MnPdI in R3m / r²SCAN+rVV10 / net magnetic moment 0.00 μB/formula unit
Cu2Be7O9 in P-4b2 / r²SCAN+U / net magnetic moment 0.00 μB/formula unit
LiMg3VSi3P8 in P-4 / DFT (r2SCAN) / net magnetic moment 0.00 μB/formula unit
IrB3S3 in R-3 / DFT (r2SCAN) / net magnetic moment 0.00 μB/formula unit